- InPSe2S2 (No. 1): r²SCAN+rVV10 mean In on-site force constant 142 N/m, mean P on-site force constant 327 N/m, mean Se on-site force constant 132 N/m, mean S on-site force constant 151 N/m
- Sr3Rh4Ge4 (I-43m): r2SCAN EFG Vzz (Ge) -10.1 ×10²¹ V/m², asymmetry parameter η of the Ge EFG tensor 0.00, unsigned quadrupole coupling constant (QCC) of Ge 47.9 MHz, highest nuclear quadrupole resonance frequency of germanium 7.99 MHz
- orthorhombic YbFeO3: r²SCAN+U hole effective mass along the a axis 2.7 m_0, hole effective mass along the c axis 5.1 m_0, mh* along b 7.4 m_0
- schafarzikite-type MgSb2O4, interstitial H atom, defect formation energy minimized over growth conditions: r²SCAN with HSE06 band edges energy of formation for net charge +1 with the electron chemical potential at the VBM -0.97 eV, energy of formation for net charge 0 with the electron chemical potential at the VBM 1.93 eV, energy of formation for net charge -1 with the electron chemical potential at the VBM 4.41 eV
- NaSbF6 (No. 225): G0W0@r²SCAN bandgap calculated with G0W0 11.09 eV
- Cu3TcBr2F6 (No. 12): r2SCAN net magnetic moment μ 0.17 μB per atom
- LaTe2 (P4/nmm): HSE06, intrinsic part, bands filled at 300 K spin Hall conductivity σSH from the HSE06 hybrid functional -24 ħ/e S/cm, SHC for spin along the spin-current direction (HSE06) 52 ħ/e S/cm
- EuTiO3Cl (No. 12): r2SCAN cv at 298 K 0.427 J g⁻¹ K⁻¹
- CoNi5Pt6 (No. 71): r2SCAN distance between the nearest nickel and platinum atoms 2.61 angstrom, distance between the nearest cobalt and platinum atoms 2.64 angstrom
- Cd3Be3S2Se4 (P3m1): PET-OMat-S (machine-learned potential) frequency of the lowest Γ-point optical mode (negative values denote imaginary frequencies) 27.99 1/cm
- CsNaS (No. 129), n-type carriers: HSE06 with spin–orbit coupling thermopower S with 1e+18 carriers/cm³ at 300 K -410 uV/K, thermopower S with 1e+19 carriers/cm³ at 300 K -236 uV/K, thermopower S with 1e+20 carriers/cm³ at 300 K -108 uV/K, thermopower S with 1e+21 carriers/cm³ at 300 K -23 uV/K
- Nb2FeNiSn2 (No. 122), temp. 600 K: r2SCAN intragrain lattice thermal conductivity along a for a grain size of 100 nm 6.2 W/m-K, intragrain lattice thermal conductivity along b for a grain size of 100 nm 6.2 W/m-K, κL ∥ c (within one 100 nm grain) 5.9 W/m-K
- V5IrSi2 (No. 115): PET-OMat-S (machine-learned potential) K0 208 GPa
- CaSnTeO6 (No. 149): HSE06 computed energy band gap 4.55 eV
- Sc6NS2 (P21/c): r2SCAN average Bader charge of Sc 0.96 e, average Bader charge of N -2.02 e, average Bader charge of S -1.87 e
- LaBi2O4Se (No. 123): r2SCAN spectral reflectance R(λ) at 450 nm 19 %, spectral reflectance R(λ) at 550 nm 17 %, spectral reflectance R(λ) at 633 nm 15 %, spectral reflectance R(λ) at 650 nm 14 %
- amorphous Si89Al11 oxide: r²SCAN+rVV10 (remark: a learned potential made the glass) material density 2.28 g/cc
- SnPtGe (No. 216), (110)-oriented surface, 6.6 Å thin film: r2SCAN average nearest-neighbor distance 2.615 angstrom, vertical distance between the film's topmost and bottommost nuclei 4.785 angstrom, closest atom–atom distance 2.504 angstrom
- Fe4IrGa5 (No. 123): PBEsol+DMFT largest local d moment surviving at long times in the paramagnet 0.723 Bohr magnetons, largest instantaneous d-electron local moment 1.820 Bohr magnetons, QP mass enhancement 1.773
- Hf3Zr2Co2 (C2/m): r2SCAN abs(m_spin) on Co (SOC) 0.77 Bohr magnetons, net spin magnetic moment including spin–orbit interaction 1.46 μB per formula unit
- LaPd4Sb (No. 65), (010)-oriented surface, a half layer of LaSb termination above Pd: r2SCAN work function 3.65 eV
- KTlRuF6 (No. 216): PBEsol spin polarization near the Fermi level -100 %, largest atomic spin magnetic moment 1.499 Bohr magnetons
- cubic LaAlO3 (110) on CuAlSe2 (110): r²SCAN+rVV10 work of separation per unit area 1.60 J m-2, shortest interatomic distance across the interface 1.77 angstrom, interface dipole -1.87 eV
- Ru6Al5Sn (No. 65): AM05 density of electronic states g(E) within roughly 0.4 eV on either side of the Fermi level 0.712 states/eV per atom
- SbOSe (No. 5), temp. 300 K: r²SCAN+rVV10 lattice contribution to the thermal conductivity parallel to a 1.9 W/m-K, b-axis lattice thermal conductivity 3.0 W/m-K, phonon thermal conductivity parallel to c 1.2 W/m-K
- SrCa2Ag4 (No. 71): r2SCAN shear modulus 16.8 GPa, E 44.3 GPa, transverse contraction ratio 0.32, D_calc 5.30 g/cc, bulk modulus B 38.7 GPa, universal anisotropy factor AU 0.43
- Y3GaO6 (No. 36), ε_[100] = +1.6%, uniaxial: PBEsol CBM effective mass 0.46 m_0
- PaPu2Zn6 (No. 166): r2SCAN width of the photon-energy range with hyperbolic dispersion 0.00 eV, mean imaginary part of the interband dielectric function from 800 to 2500 nm 43
- La8RuIr2Pd (No. 10), Mössbauer hyperfine parameters of 193Ir: r2SCAN δIS (Ir, rel. to Ir metal) 3.70 mm/s
- FeCuAl2 (No. 123): r2SCAN shear modulus 93.5 GPa, E 228 GPa, transverse contraction ratio 0.22, D_calc 5.81 g/cc, bulk modulus B 136 GPa, universal anisotropy factor AU 0.61
- URh2Si2 (No. 139), biaxially strained by +2.4% in the (110) plane: SevenNet-l3i5 (machine-learned potential) ΔE vs. the undeformed cell 16.30 meV per atom, half-trace of the in-plane stress tensor (compression negative) 6.387 GPa
- ordered K1.5Na0.5Se (No. 115), with the lattice vectors of K3NaTe2: HSE06 computed energy band gap 2.45 eV